CsYZn3Te5 (space group R3m) by DFT-r2SCAN → total spin moment per formula unit 0.00 μB
K2Ta4Cr2O13 (space group C2/m) by PBE+U (remark: another spin order may be lower) → magnetic moment 8.00 μB/formula unit